Within DFT-r2SCAN, MnSe2Ti6 (P-62m) is found to have a bulk elastic modulus of 129 GPa.
Within DFT-r2SCAN, CuPt3Y2 (P6_3/mmc) is found to have a bulk elastic modulus of 156 GPa.
Ca3GeS4 (Pmm2) was studied in DFT-r2SCAN, where its bulk elastic modulus equals 58 GPa.
AgIn2SbO6 (R3) was studied in DFT-r2SCAN, where its bulk elastic modulus equals 144 GPa.
Within DFT-PBEsol, AsF6InV (P3) is found to have a bulk elastic modulus of 12 GPa.
In the lab, Fe (Im-3m) shows a bulk modulus of 160 GPa (approximate value). Within AM05, bcc elemental iron (Im-3m) is found to have a bulk elastic modulus of 225 GPa.
Within DFT-r2SCAN, Ba2Pt10H (Cmm2) is found to have a bulk elastic modulus of 159 GPa.
BaAuSbSe3 (P21/m) was studied in r²SCAN+rVV10, where its bulk elastic modulus equals 40 GPa.